Simulation summary

Formula	Space group	Case	Method	Remark	Result	measured
Ac$_2$MnSnO$_6$	C2/m, monoclinic	-	r²SCAN+U	-	valence-band separation E$_{v1}$ − E$_{v2}$ within the VBM spin channel 0.33 eV	-
Rb2NaTiBr6	C2/m	-	r²SCAN+U+rVV10	-	magnetization 0.037 T	-
Sr2Au3GaSn4	P-4m2	-	r2SCAN meta-GGA	-	reflectivity at 450 nm 50 %; reflectivity at 550 nm 53 %; reflectivity at 633 nm 56 %; reflectivity at 650 nm 57 %	-
SnIrS	P2$_1$/c, monoclinic	-	r2SCAN meta-GGA	-	first-order pressure coefficient of the electronic gap -4.1 meV/GPa; calculated band-gap deformation potential dE_g/d ln V 0.51 eV; calculated V(∂E$_g$^dir/∂V) -2.67 eV; bulk modulus −V(∂P/∂V) 126 GPa	-
barium metatitanate (BaTiO$_3$)	Amm2, orthorhombic	sheared by +3.6% between the [001] and [010] axes	GLLB-SC	-	CBM effective mass 0.96 m0	unstrained BaTiO3 (phase not stated): electron mass = 10 m_e (smallest effective mass, slightly oxygen-deficient)
alpha-quartz SiO2	P3221	S on O's site	PBE0	at or just beyond a band edge in HSE06	(0/−1) acceptor level above the valence band 8.50 eV; (0/−1) acceptor level below the conduction band 0.05 eV	-
Ag2Au2In	C2/c	-	r2SCAN meta-GGA	-	reflectivity at 450 nm 64 %; reflectivity at 550 nm 78 %; reflectivity at 633 nm 84 %; reflectivity at 650 nm 84 %	-
SbNSe	P2$_1$/c, monoclinic	-	rev-vdW-DF2	-	harmonic mean of the directional hole effective masses 0.275 m0	-
Pb$_{0.5}$Sr$_{0.5}$TiO$_3$/sodium niobate heterostructure, coherently strained to (001)-oriented KTa$_{0.5}$Nb$_{0.5}$O$_3$	-	-	a dielectric-dependent hybrid + SOC	-	valence-band offset (Pb0.5Sr0.5TiO3 minus NaNbO3) 0.870 eV; calculated energy gap of Pb0.5Sr0.5TiO3 2.620 eV; calculated energy gap of NaNbO$_3$ 3.141 eV	-
Cd$_2$ZnTe$_2$Se	Cmc2$_1$, orthorhombic	300 K	r²SCAN+rVV10	-	κ$_L$ 3.5 W m⁻¹ K⁻¹; lattice thermal conductivity without isotope scattering 3.5 W m⁻¹ K⁻¹; phonon thermal conductivity for a grain size of 100 nm 1.7 W m⁻¹ K⁻¹; thermal diffusivity due to phonons 2.6 mm²/s; isochoric heat capacity Cv 1.33 MJ/(m³ K); heat-capacity-weighted mean anharmonic linewidth relative to frequency (%) 2.1	-
Sc4Ir3Zn	I4/mmm	-	r2SCAN meta-GGA	-	interband part of Im ε(ω) at a photon energy of 3 eV 8.9; interband part of Im ε(ω) at a photon energy of 5 eV 16	-
CdSn	Pm$\bar{3}$m, cubic	-	vdW-DF3-opt2	-	volume 25 Å3/atom	-
MnPd$_3$Te$_8$	C2/m, monoclinic	-	r²SCAN+rVV10	-	Mn 3d partial density of states at the Fermi level per eV per Mn atom 0.42; Pd 4d partial density of states at the Fermi level per eV per Pd atom 0.32; Te 5s partial density of states at the Fermi level per eV per Te atom 0.030; Te 5p partial density of states at the Fermi level per eV per Te atom 0.49	-
Ag2CdSiS4	I-42m	-	r²SCAN + SOC	-	intrinsic thermopower at 900 K with a scattering rate proportional to the density of states -764 μV K⁻¹	-
NiU$_3$O$_{10}$	P$\bar{1}$, triclinic	-	r²SCAN+U	-	first-neighbor distance r(U–O) 1.84 Å; first-neighbor distance r(Ni–O) 2.00 Å	-
NbV$_4$In	F$\bar{4}$3m, cubic	-	r2SCAN meta-GGA	-	absorption cross section per unit volume of a small sphere in water from 400 to 700 nm 12 μm²/μm³; absorption cross section per unit volume of a small sphere in water from 700 to 1350 nm 3.9 μm²/μm³	-
Ba$_5$Ru$_2$O$_{10}$	C222$_1$, orthorhombic	-	r2SCAN meta-GGA	-	first-neighbor distance r(Ru–O) 1.89 Å; first-neighbor distance r(Ba–O) 2.51 Å	-
TiFePt$_{14}$	P4/mmm, tetragonal	-	r2SCAN meta-GGA	-	magnetic moment per atom 0.3 μB/atom	-
ScVCo$_2$Sb$_2$	Pmn2$_1$, orthorhombic	300 K	r2SCAN meta-GGA	-	κ$_L$ 11 W m⁻¹ K⁻¹; lattice thermal conductivity without isotope scattering 11 W m⁻¹ K⁻¹; phonon thermal conductivity for a grain size of 100 nm 6.4 W m⁻¹ K⁻¹; thermal diffusivity due to phonons 4.9 mm²/s; isochoric heat capacity Cv 2.22 MJ/(m³ K); heat-capacity-weighted mean anharmonic linewidth relative to frequency (%) 0.53	-
LiYCu$_2$P$_2$	P$\bar{3}$m1, trigonal	n-type carriers	r²SCAN + SOC	The undoped crystal's own electrons and holes change the coefficient by 10 μV/K or more up to 10²⁰ per cm³ at 300 K, up to 10²¹ at 600 K and up to 10²¹ at 900 K, and the second set's often at heavier doping and lower temperature too. Those values hang on the overlap, and on giving electrons and holes the same relaxation time. r2SCAN can close a real gap. HSE06 gives these bands no gap	maximum power factor divided by relaxation time at room temperature 1.4 ×10¹⁰ W/(m K² s); maximum power factor divided by relaxation time at 600 K 5.5 ×10¹⁰ W/(m K² s); maximum power factor divided by relaxation time at 900 K 12 ×10¹⁰ W/(m K² s)	-
cesium neptunyl(VI) tetrachloride (Cs$_2$NpO$_2$Cl$_4$)	I4/mmm, tetragonal	-	r²SCAN+rVV10	-	m$_e$* (DOS) 13 m0; effective density of states for electrons at room temperature 1.2e+21 per cm³; separation between the lowest conduction band and the next one of the same spin 0.00 eV; opposite-spin CB edge relative to the overall CB minimum 0.42 eV; hole density-of-states effective mass 27 m0; N$_v$ at room temperature 3.5e+21 per cm³	-
Zr$_3$Ag$_5$	P4/mmm, tetragonal	-	r2SCAN meta-GGA	-	G 34.8 GPa; Young's modulus E 93.8 GPa; Poisson's ratio ν 0.35; volumetric mass density 8.66 g/cm3; bulk modulus −V(∂P/∂V) 102 GPa; universal anisotropy 3.0	-
SrSiTaVO8	P3	-	HSE06 hybrid DFT	-	calculated band gap 4.6 eV	-
R-3m Sb(0001) on P41212 TeO2(101)	-	-	r²SCAN+rVV10 with HSE06 band edges	this method failed a lab check: a barrier's change between two metals on one substrate	n-SBH 1.48 eV; p-SBH 2.65 eV	-
BeHgZn3Se5	C2	C2 order with 50% unlike pairs	r2SCAN meta-GGA	-	formation enthalpy -0.7 eV per atom	-
InAl$_2$NAs$_2$	Cm, monoclinic	-	SevenNet-0 (machine-learned potential)	doubtful: it relaxed to a cell whose proportions differ from the given one's by over 8%	frequency of the lowest Γ-point optical mode (negative values denote imaginary frequencies) 52.71 cm⁻¹	-
HMgOF	Pmn2$_1$, orthorhombic	-	PBEsol+D3	doubtful	harmonic mean of the directional hole effective masses 1.610 m0	-
RbHgBiBr$_5$Cl	P1, triclinic	-	r²SCANh	doubtful: it includes the strain energy of another functional's geometry	RbHgBiBr$_6$–RbHgBiCl$_6$ mixing energy (P312 endmembers as reference) -1.458 meV atom⁻¹	-
Sc$_6$ZrIn$_5$	Immm, orthorhombic	-	r2SCAN meta-GGA	-	Sc 3d partial density of states at the Fermi level per eV per Sc atom 0.96; Zr 4d partial density of states at the Fermi level per eV per Zr atom 1.66; In 5s partial density of states at the Fermi level per eV per In atom 0.013; In 5p partial density of states at the Fermi level per eV per In atom 0.23	-
CdBeS$_2$	I$\bar{4}$2d, tetragonal	carriers: electrons	PBEsol, with HSE06's band energies	-	relative contribution of acoustic phonons to the resistivity for conduction electrons, to the nearest 5 per cent 0.00 %; n-type density-of-states effective mass from HSE06 bands 0.28 m0	-
GeSCl	Cm, monoclinic	-	r²SCAN+rVV10 shifted to the HSE06 gap	-	refractive index n for 589 nm light polarised normal to (001) 2.15; index of refraction for a-polarized light (589 nm) 2.36; n$_b$(589 nm) 2.38	-
Hg$_2$Mg$_5$S$_7$	I$\bar{4}$m2, tetragonal	-	r2SCAN meta-GGA	-	harmonic mean of the directional hole effective masses 0.749 m0; shear modulus (VRH average) 18.82 GPa; E$_{Hill}$ 51.07 GPa; single-crystal elastic constant C11 91.30 GPa; single-crystal elastic constant C12 35.34 GPa	-